compound & symmetry & functional & result \\
\hline
tetragonal La$_2$Ir$_4$CuGe$_3$ & #115 & r2SCAN meta-GGA & interband ε2 (0.5 eV) 43; interband ε2 (0.75 eV) 33; interband ε2 (1 eV) 29; interband ε2 (1.25 eV) 24; interband ε2 (1.5 eV) 28; interband ε2 (2 eV) 20 \\
cubic BaZn$_3$P$_3$ & #223 & r2SCAN meta-GGA & interband ε2 (3 eV) 7.3; interband ε2 (5 eV) 7.4 \\
monoclinic RhAu$_2$Bi$_8$ & #12 & r²SCAN+rVV10 & interband ε2 (3 eV) 15; interband ε2 (5 eV) 5.4 \\
monoclinic La$_2$IrGa$_2$ & #12 & r2SCAN meta-GGA & interband ε2 (0.5 eV) 72; interband ε2 (0.75 eV) 45; interband ε2 (1 eV) 34; interband ε2 (1.25 eV) 27; interband ε2 (1.5 eV) 23; interband ε2 (2 eV) 14 \\